Computed values

HSE06 hybrid DFT run on Al2O3, nitrogen–vacancy pair moving on the oxygen sublattice, corundum, +1 charge state (remark: this method missed its lab check) finished: migration barrier (in all three dimensions) = 2.57 eV
HSE06 hybrid DFT run on SiC, potassium hopping between interstitial positions, 3C, +1 charge state, unpaired electrons: 2 (remark: If the spin changes on the way, to 0 unpaired electrons, the barrier in r2SCAN could be as low as 1.42 eV; If the spin changes on the way, to 0 unpaired electrons, the barrier in HSE06 could be as low as 1.24 eV; this method missed its lab check) finished: migration barrier (in all three dimensions) = 1.62 eV
RPA+ on r2SCAN's orbitals run on Si, iron hopping between interstitial positions, +1 charge state, unpaired electrons: 3 (remark: The lowest form's or the saddle's largest moves, in the smaller cell and then in HSE06, add up to over 0.8 Å, so HSE06's value is less sure) finished: migration barrier (in all three dimensions) = 0.61 eV
HSE06 hybrid DFT run on cubic BAs (space group F-43m), bromine hopping between interstitial positions, zinc-blende, -1 charge state finished: migration barrier (in all three dimensions) = 1.11 eV
HSE06 hybrid DFT run on cubic In2O3 (space group Ia-3), boron hopping between interstitial positions, bixbyite, +3 charge state finished: migration barrier (in all three dimensions) = 1.91 eV
HSE06 hybrid DFT run on HfO2, copper hopping between interstitial positions, monoclinic, +2 charge state, unpaired electrons: 1 (remark: this method missed its lab check) finished: migration barrier (in all three dimensions) = 3.15 eV